Computed values

[EAM (force field)] β-MgPd3 in Pm-3m: unit cell volume (4 atoms) = 64.04 Å³
[r2SCAN] LiRh2O4 in Fd-3m: conventional cell volume = 609.8 Å³, number of formula units Z = 8
[PBE] K3BrI2 in P-3m1: unit cell volume (Z = 1) = 257.0 Å³
[r2SCAN+rVV10] La2AgGeSe5 in Cmc2_1: cell volume (36 atoms) = 897.8 Å³, volume per atom = 24.94 Å³
[PBEsol] Cu3Au-type Pt3Cd: volume of the unit cell = 62.93 Å³, number of atoms in the cell = 4
[r2SCAN] C40 NbSi2 in P6222: unit-cell volume = 131.0 Å³, number of atoms in the cell = 9
[HSE06] Zn6Pd3O6(BO3)2 in Cmmm: unit cell volume = 559.8 Å³, number of formula units Z = 2, volume per atom = 12.17 Å³
[r2SCAN] ScRh6P4 in P-6: volume of the unit cell = 154.0 Å³, number of formula units Z = 1
[PW91] InScO3 in R3c: volume of the unit cell (hexagonal axes, 30 atoms) = 374.3 Å³
[PBE] Cr23C6 in Fm-3m: unit cell volume (Z = 4) = 1173 Å³
[vdW-DF-cx] LiPb2TaO5 in P4mm: volume of the unit cell = 132.7 Å³, number of atoms in the cell = 9
[r2SCAN+rVV10] Cs3U3SnSe8 in R-3m: volume of the conventional unit cell (hexagonal axes) = 1574 Å³, number of atoms in the cell = 45
[HSE03+SOC] TiTaCr4 in F-43m: unit cell volume = 317.2 Å³, number of formula units Z = 4
[PET-MAD-S 1.6 (machine-learned potential)] Ti2TaNbGe2 in P-4m2: unit cell volume = 102.3 Å³, number of formula units Z = 1
[PBE] LuFe2O4 in C2/m: unit-cell volume (14 atoms) = 170.5 Å³
[r2SCAN] K2NbSbO6 in I4/mmm: unit cell volume (40 atoms) = 503.6 Å³
[r2SCAN] lanthanum gallate in P2_1/m: cell volume (Z = 4) = 279.8 Å³
[r2SCAN] Ti8Ni3Ru in P4/mmm: unit cell volume (Z = 1) = 175.6 Å³
[r2SCAN] Ca4Zr3IrV8O32 in C2: unit cell volume (96 atoms) = 1200 Å³
[MS2] PtNi3Si2 in P4mm: volume of the unit cell (6 atoms) = 71.07 Å³
[PET-OMat-S (machine-learned potential)] Cs2NiBi2 in Cmcm: unit cell volume (Z = 4) = 828.7 Å³
[r2SCAN+U] Ac3Al2TiO9 in C2/m: unit cell volume (Z = 2) = 360.3 Å³, volume per atom = 12.01 Å³
[r2SCAN] holmium diboride in P6/mmm: cell volume = 35.64 Å³, number of formula units Z = 1
[r2SCAN] In9GaPb2 in P4/mmm: unit cell volume = 321.9 Å³, number of atoms in the cell = 12, volume per atom = 26.83 Å³